Calculated properties

At the PBE+U level, SrCoMn2O6 (space group C2/m) shows a volume of the unit cell (Z = 4) of 444.0 Å³. According to optPBE-vdW, tetragonal manganese mononitride has a volume of the unit cell (Z = 2) of 36.06 Å³. At the MACE-MPA-0 (machine-learned potential) level, LaAcK2O4 (space group P2/m) shows a volume of the unit cell (Z = 1) of 159.8 Å³ and a volume per atom of 19.97 Å³. At the r2SCAN+rVV10 level, PdCoFe10 (space group C2/m) shows a volume of the unit cell of 286.6 Å³ and a number of formula units Z of 2. According to PBEsol, Sc4RhPd3 (space group P4/mmm) has a volume of the unit cell (8 atoms) of 136.9 Å³. At the PBEsol level, SnGeO4 (space group I41md) shows a volume of the unit cell (24 atoms) of 259.7 Å³ and a volume per atom of 10.82 Å³. At the LDA level, C28H20F4N6 (space group P21/m) shows a volume of the unit cell (116 atoms) of 1091 Å³. At the HSE06 level, Heusler Ni2MnSn (space group Fm-3m) shows a volume of the unit cell of 222.4 Å³ and a number of atoms in the cell of 16. At the r2SCAN level, Zn5Pd2Ir (space group I4/mmm) shows a volume of the unit cell of 221.0 Å³ and a number of formula units Z of 2. According to r2SCANh, Ca3Al2O6 (space group P21) has a volume of the unit cell of 299.2 Å³, a number of formula units Z of 2 and a volume per atom of 13.60 Å³. At the PBEsol level, Hf2ZrPb3O9 (space group Cmmm) shows a volume of the unit cell of 420.1 Å³, a number of formula units Z of 2 and a volume per atom of 14.00 Å³. At the r2SCAN+rVV10 level, GaAu3ZnSe4 (space group P2/m) shows a volume of the unit cell (Z = 8) of 1685 Å³ and a volume per atom of 23.40 Å³. At the rev-vdW-DF2 level, Na2ZnGe2S6 (space group Cc) shows a volume of the unit cell (44 atoms) of 1018 Å³. At the r2SCAN level, WPd2O4 (space group C2/c) shows a volume of the unit cell (28 atoms) of 351.7 Å³ and a volume per atom of 12.56 Å³. At the MACE-MPA-0 (machine-learned potential) level, SmKS2 (space group R-3m) shows a volume of the unit cell (hexagonal axes, Z = 3) of 330.1 Å³. According to rMS-RPBEl, RaIrPdSe6 (space group P-6m2) (remark: doubtful: the cell's symmetry or starting geometry may have kept it from a lower structure) has a volume of the unit cell (9 atoms) of 254.4 Å³ and a volume per atom of 28.27 Å³.